First-principles data

We ran r²SCAN on ScFe2Ga (space group No. 51) and found that its 4p-projected electron count per Ga site in the occupied bands is 2.6 and its centroid of the occupied Ga 4p PDOS (E_F = 0) is -2.86 eV.
When Ba2CrHfO6 (space group I4/mmm) is calculated with r2SCAN + SOC, the orbital moment μ_L of Cr for spins parallel to the a axis is -0.048 Bohr magnetons.
We ran r2SCAN+rVV10 on an InOCl/ZrSeS heterobilayer and found that its interlayer binding energy is 10.0 meV/Å^2, its interlayer separation is 3.31 angstrom and its interface dipole barrier is -0.0370 eV.
When Sr2Bi2O2Se3 (space group C2/m) is calculated with r2SCAN + SOC (remark: The undoped crystal's own electrons and holes change the coefficient by 10 μV/K or more up to 10¹⁸ per cm³ at 900 K, and the second set's often at heavier doping and lower temperature too. Those values hang on the gap, and on giving electrons and holes the same relaxation time. r2SCAN usually makes a gap too narrow. HSE06 gives these bands a gap of 1.24 eV), the equilibrium electron-hole pair density of the undoped crystal at 600 K is 3.7e+15 cm^-3 and the equilibrium electron-hole pair density of the undoped crystal at 900 K is 2.1e+17 cm^-3.
When TlHIBr (space group No. 160) is calculated with r2SCAN+rVV10 shifted to the HSE06 gap, the static index of refraction (electronic only) is 1.91, the ε_∞ is 3.67, the index of refraction at 589 nm is 1.99, the long-wavelength birefringence is 0.211, the birefringence at 589 nm is 0.238 and the Abbe's number is 16.
We ran r2SCAN+rVV10 on the (21-2) surface of AsS2 (space group P21) (ending in S (out of AsS2) over S, half a plane of As4S6, S and As2S2, from the bulk band edges) and found that its surface electron affinity (EA) is 4.30 eV.
We ran BLYP on MgCu2SiSeTe3 (space group No. 8) (+0.75% (001) biaxial strain) and found that its mean atomic volume is 28.9 Å^3/atom.
When VTc(110) (Pm-3m)/Ca2SnO4(010) (Pbam) is calculated with r2SCAN+rVV10 (remark: this method failed a lab check: work of separation), the W_sep is 3.53 J m-2.
We ran r²SCAN on Ru2AlGe (space group No. 51) and found that its unscreened plasma energy of the conduction electrons is 6.21 eV, its minimum unscreened plasma energy over polarizations is 5.60 eV, its lowest bulk plasmon energy is 1.69 eV, its width of the transparent region above the plasmon frequency is 0.00 eV, its solar absorptance of an opaque sample is 43 % and its fraction of daylight transmitted by a 10-nm-thick film is 40 %.
We ran r2SCAN + SOC on electrons in CuSnIrS4 (space group No. 74) (remark: The undoped crystal's own electrons and holes change the coefficient by 10 μV/K or more up to 10¹⁸ per cm³ at 900 K, and the second set's often at heavier doping and lower temperature too. Those values hang on the gap, and on giving electrons and holes the same relaxation time. r2SCAN usually makes a gap too narrow. HSE06 gives these bands a gap of 1.54 eV) and found that its Seebeck coefficient at 300 K and a carrier concentration of 1e+18 cm⁻³ is -401 μV/K, its Seebeck coefficient at 300 K and a carrier concentration of 1e+19 cm⁻³ is -211 μV/K, its Seebeck coefficient at 300 K and a carrier concentration of 1e+20 cm⁻³ is -72 μV/K and its Seebeck coefficient at 300 K and a carrier concentration of 1e+21 cm⁻³ is -46 μV/K.
When NaLiAl2Te4 (space group No. 82) is calculated with r2SCAN+rVV10, the formation energy relative to the convex hull is 21 meV/atom, the crystal binding energy relative to isolated atoms is 3.33 eV/atom, the calculated density is 3.88 g/cm^3 and the SOC-corrected formation energy is -0.790 eV/atom.
When TiTaC2 (space group No. 141) is calculated with r²SCAN, the mean atomic volume is 10.6 Å^3/atom.
We ran HSE06 + SOC on electrons in Ga2SiTe (space group No. 122) and found that its Seebeck coefficient at 900 K and a carrier concentration of 1e+18 cm⁻³ is -702 μV/K, its Seebeck coefficient at 900 K and a carrier concentration of 1e+19 cm⁻³ is -505 μV/K, its Seebeck coefficient at 900 K and a carrier concentration of 1e+20 cm⁻³ is -310 μV/K and its Seebeck coefficient at 900 K and a carrier concentration of 1e+21 cm⁻³ is -138 μV/K.
When Ba5GeSi2 (space group No. 140) is calculated with r²SCAN, the 3p-projected electron count per Si site in the occupied bands is 4.0 and the centroid of the occupied Si 3p PDOS (E_F = 0) is -1.58 eV.
When ThCd2 (space group No. 191) is calculated with r²SCAN, the interband contribution to ε_2 at 0.5 eV is 49, the interband contribution to ε_2 at 0.75 eV is 45, the interband contribution to ε_2 at 1 eV is 27, the interband contribution to ε_2 at 1.25 eV is 32, the interband contribution to ε_2 at 1.5 eV is 37 and the interband contribution to ε_2 at 2 eV is 30.
We ran r²SCAN on SrAu6Zn3 (space group No. 14) and found that its electric field gradient V_zz at Sr is 3.99 ×10²¹ V/m², its Sr quadrupolar asymmetry parameter η_Q is 0.34, its absolute value of eQV_zz/h at the strontium nucleus is 29.5 MHz and its position of the highest-frequency peak in the strontium NQR spectrum is 4.86 MHz.
We ran HSE06 on Ir3In2Al (space group No. 123) (+2.4% (001) biaxial strain) (remark: without LO-TO splitting) and found that its highest Γ-point phonon frequency is 359 cm^-1.
When K2GeSe3 (space group No. 12) is calculated with r2SCAN+rVV10, the energy separation between the two highest valence bands is 0.00 eV.
We ran r²SCAN on ScTc2SiC (space group Cmcm) and found that its compression modulus is 191 GPa.
When CoSc7Cl12 (space group No. 148) is calculated with HSE06 + SOC (remark: The electrons are so heavy that they may hop rather than move in bands, which the calculation assumes), the a-axis electrical conductivity per relaxation time σ/τ of the undoped material at 600 K is 0.036 ×10¹⁸ per Ω m s, the a-axis electrical conductivity per relaxation time σ/τ of the undoped material at 900 K is 0.32 ×10¹⁸ per Ω m s, the intrinsic σ/τ along c at 600 K is 0.026 ×10¹⁸ per Ω m s and the intrinsic σ/τ along c at 900 K is 0.23 ×10¹⁸ per Ω m s.
When PdV2O6 (space group No. 2) (temperature: 300) is calculated with Boltzmann equation in the hybrid HSE06 (remark: relaxed again into space group C2/m, with a volume 32% larger than its try's), the mean phonon thermal conductivity at 300 K from Boltzmann transport with the HSE06 hybrid functional is 5.32 W/m·K, the lattice thermal conductivity along the least conductive direction at 300 K (BTE, HSE06) is 4.52 W/m·K, the ratio of largest to smallest principal lattice thermal conductivity at 300 K from the phonon Boltzmann equation at the HSE06 level is 1.40, the mean phonon Γ/ω (HSE06, 300 K) is 2.5 % and the relative coherence contribution to the lattice thermal conductivity at 300 K (HSE06) is 6.52 %.
When interstitial silicon (Si_{i}) diffusion in zinc-blende BN (2+ charge state) is calculated with HSE06 (remark: this method missed its lab check), the barrier to long-range migration in 3D is 4.45 eV.
We ran DSH on CaSnC4N4S4 (space group No. 5) (at the lattice parameters of CaPbC4N4S4) and found that its theoretical lowest direct bandgap is 4.624 eV.
We ran HISS on geikielite (MgTiO3) (+1% (11-20) biaxial strain) and found that its theoretical lowest direct bandgap is 6.068 eV. When unstrained MgTiO3 (geikielite, R-3) is measured, the band gap is 3.7 eV.